Computed values

DFT (r2SCAN) gives LuVRu4Sn2 (space group P4/mmm) a density of 11.30 g/cm³, an energy above competing phases of -48 meV/atom, a cohesive energy of 5.52 eV/atom and a states at Fermi level of 0.07 per eV per atom.
r2SCAN+rVV10 with HSE06 band edges predicts that Ta_In in zinc-blende InP (space group F-43m) has an emission width at 300 K (electron capture at charge +2) of 0.21 eV.
r2SCAN+U+rVV10 gives KFe3Cl12 (space group R3c) a states at the Fermi level of 0.35 per eV per atom.
hybrid DFT (HSE06) gives interstitial H in YSbSe3 (space group P21/m) a transition level above valence band (+1/-1) of 0.83 eV and a transition level below conduction band (+1/-1) of 0.51 eV.
r2SCAN+rVV10 gives a-Si:H (46 at.% H, density 1.951 g/cm³) (remark: a learned potential made the glass) a harmonic heat capacity (500 K) of 1.18 J/(g K) and a harmonic heat capacity (600 K) of 1.25 J/(g K).
DFT (r2SCAN) gives In2RhS4 (space group Imma) a mean on site force constant (In) of 114 N/m, a mean on site force constant (Rh) of 208 N/m and a mean on site force constant (S) of 129 N/m.
r2SCAN+rVV10 gives Cs2CeHo2S6 (space group C2/m) a mean Bader charge (Cs) of 0.82 e, a mean Bader charge (Ce) of 1.97 e, a mean Bader charge (Ho) of 1.96 e and a mean Bader charge (S) of -1.26 e.
r2SCAN+rVV10 gives SrAg2Te2 (space group Pnma) an electrons per atom (filled shells, Ag 4d) of 9.9, a band centre from the valence band top (filled shells, Ag 4d) of -4.39 eV, an electrons per atom (filled shells, Te 5s) of 1.8, a band centre from the valence band top (filled shells, Te 5s) of -11.20 eV, an electrons per atom (filled shells, Te 5p) of 5.1 and a band centre from the valence band top (filled shells, Te 5p) of -2.56 eV.
r2SCAN+SOC predicts that AgMnOTe (space group P4/nmm) has an orbital moments (spins along c, Te) of 0.000 μB.
vdW-DF2 gives ordered Sn0.125Ge0.625Si0.25 (space group Cmm2) a volume of 26.6 Å³ per atom.
B3PW91 gives SnZn7S7Se (space group P3m1) a theoretical smallest direct gap of 1.811 eV and a median energy of the optical transitions of 6.932 eV.
r2SCAN+rVV10 predicts that CaIn2SnTe4 (space group P2/m) (at 300 K) has a median free path (heat carriers) of 6.2 nm, a median speed (heat carriers) of 1.4 km/s and a median lifetime (heat carriers) of 3.9 ps.
DFT (r2SCAN) gives Ba2Ag4Zn3Sn (space group P-4m2) a states at the Fermi level of 0.44 per eV per atom.
In experiments on unstrained SiC (phase not stated), the band gap is 3.0 eV (indirect, at low temperature). hybrid DFT (HSE06) gives 10H-SiC (space group P3m1) (+1% uniaxial strain along [0001]) a theoretical band gap of 2.89 eV.
SG4 predicts that the (11-20) surface of BeZn3S2Se2 (space group R3m) (5.7 Å film) (remark: doubtful: it includes the strain energy of another functional's geometry) has a surface energy of 0.46 J/m².
r2SCAN with HSE06 band edges gives InAs(110) with an Ir overlayer (remark: this method failed a lab check: a barrier's change between two contacts on one III–V crystal; this method failed a lab check: a barrier's change between two nitrides or other such compounds on Si or Ge) an electron barrier of -0.57 eV and a hole barrier of 0.82 eV.
r2SCAN+rVV10 gives a-Si0.56Mg0.44Ox (remark: a learned potential made the glass) an electronic dielectric constant of 2.52 and a static dielectric constant of 6.74.
r2SCAN+rVV10 with HSE06 band edges gives Y_Ge in rhombohedral GeTe (remark: further charges may be stable) a transition level above valence band (+1/0) of 0.72 eV and a transition level below conduction band (+1/0) of 0.00 eV.
DFT (r2SCAN) gives Ti7V6 (space group R-3m) a formation energy of 0.14 eV per atom.
WC gives Cd3Hg3SSe5 (space group P3m1) (remark: doubtful: it includes the strain energy of another functional's geometry) a formation energy of -0.36 eV per atom.
DFT (r2SCAN) gives HfZr5N4 (space group C2/m) a formation energy of -1.56 eV per atom.
r2SCAN+SOC gives CB electrons in LuAuSi (space group P-6m2) (remark: The undoped crystal's own electrons and holes change the coefficient by 10 μV/K or more up to 10²¹ per cm³ at 300 K, up to 10²¹ at 600 K and up to 10²¹ at 900 K, and the second set's often at heavier doping and lower temperature too. Those values hang on the overlap, and on giving electrons and holes the same relaxation time. r2SCAN can close a real gap. HSE06 gives these bands no gap) a Seebeck coefficient at 600 K (doping 1e+18 per cm³) of -18 μV/K, a Seebeck coefficient at 600 K (doping 1e+19 per cm³) of -18 μV/K, a Seebeck coefficient at 600 K (doping 1e+20 per cm³) of -20 μV/K and a Seebeck coefficient at 600 K (doping 1e+21 per cm³) of -31 μV/K.
DFT (r2SCAN) gives ZnSnF6 (space group R-3) (at 300 K) a frequency below which heat is carried (50%) of 60 cm-1 and a frequency below which heat is carried (90%) of 139 cm-1.
DFT (r2SCAN) predicts that SrCu4Ga4 (space group I4/m) has a field gradient Vzz (Sr) of 6.05 ×10²¹ V/m², a field gradient's asymmetry (Sr) of 0.00, a quadrupole coupling size (Sr) of 44.6 MHz, a highest NQR line (Sr) of 7.43 MHz, a field gradient Vzz (Cu) of 3.84 ×10²¹ V/m² and a field gradient's asymmetry (Cu) of 0.12.